DFT results

r2SCANh predicts that Ba₄TiN₄ in P1̄ has a unit cell volume (18 atoms) of 381.6 Å³.
HSEsol gives Li₂₄RuNb₇O₂₈ in P1 a unit cell volume of 565.2 Å³ and a number of atoms in the cell of 60.
PBE+D3(BJ) gives kesterite-type copper zinc tin selenide a unit cell volume (Z = 2) of 372.2 Å³.
MACE-MPA-0 (machine-learned potential) predicts that Ag₅Zn in Pmmm has a unit cell volume of 105.0 Å³, a number of atoms in the cell of 6 and a volume per atom of 17.49 Å³.
r2SCAN+rVV10 gives AcTe₂S in Cmcm a unit cell volume of 484.5 Å³ and a number of atoms in the cell of 16.
r²SCAN predicts that Gd₃LuPa₄O₁₆ in P4̄m2 has a unit cell volume (Z = 1) of 312.0 Å³.
r2SCAN+rVV10 predicts that C2H6N4S2 in P21/c has a unit cell volume (28 atoms) of 292.5 Å³.
r²SCAN predicts that Hf₂MoIn in P4/mmm has a unit cell volume of 79.59 Å³ and a number of atoms in the cell of 4.
vdW-DF3-opt2 gives Cs2SnP2Se6 in P21/c a unit cell volume (Z = 4) of 1421 Å³ and a volume per atom of 32.29 Å³.
r2SCAN+rVV10 gives WNb₃S₇Te in Pm a unit cell volume (Z = 1) of 243.9 Å³ and a volume per atom of 20.32 Å³.
r²SCAN gives Y₂CF₂ in P3̄m1 a unit cell volume of 73.50 Å³ and a number of atoms in the cell of 5.
r²SCAN gives AlGeO₃ in P3̄1m a unit cell volume (Z = 2) of 116.7 Å³.
DFT-LDA predicts that Rb₂HfF₄Cl₂ in C2/m has a unit cell volume (Z = 2) of 359.4 Å³ and a volume per atom of 19.97 Å³.
GGA-PBE predicts that NaSr₂Ta₃O₁₀ in P4/mmm has a unit cell volume of 238.0 Å³ and a number of formula units Z of 1.
GGA-PBEsol gives Li₉NTe₃ in Pm3̄m a unit cell volume of 219.2 Å³ and a number of formula units Z of 1.
r²SCAN predicts that PbLa₂Se₃ in P3̄m1 has a unit cell volume (6 atoms) of 174.4 Å³.